Computed values

Task: estimate the r2SCAN result for SrNi2Sn2 (space group Fddd).
Answer: volume 21.7 Å³/atom

Task: estimate the r2SCAN result for a SrCaSn6(0001) slab (space group R-3m) (thickness t = 10.9 Å).
Answer: work function 3.24 eV

Q: What does r2SCAN give for Ca3Ga2GeSi (space group Imm2)?
A: The states at the Fermi level is 0.24 per eV per atom.

Task: estimate the HSE06 with spin–orbit coupling result for conduction-band electrons in AlSnSe2 (space group I4/mcm).
Answer: highest power factor over relaxation time (300 K) 0.19 ×10¹⁰ W/(m K² s), highest power factor over relaxation time (600 K) 0.34 ×10¹⁰ W/(m K² s) and highest power factor over relaxation time (900 K) 0.67 ×10¹⁰ W/(m K² s)

Task: estimate the r2SCAN result for Ca3IrO6 (space group P21/c).
Answer: bulk modulus 130 GPa

Q: What does r2SCAN give for a perovskite-type YRh3B(110) slab (a half layer of Rh termination above YRhB)?
A: The outer atoms move out from slab middle (Rh) is -0.20 Å.

Q: What does r2SCAN give for Ba5B4O10F2 (space group C2/c)?
A: The electrons per atom (filled shells, Ba 5p) is 5.9, the band centre from the valence band top (filled shells, Ba 5p) is -10.55 eV, the electrons per atom (filled shells, B 2p) is 1.1, the band centre from the valence band top (filled shells, B 2p) is -4.23 eV, the electrons per atom (filled shells, O 2p) is 5.1 and the band centre from the valence band top (filled shells, O 2p) is -2.40 eV.

Q: What does HSE06 give for Hf3NiIr2Cu3Al3 (space group Imm2)?
A: The energy of formation is -0.67 eV/atom.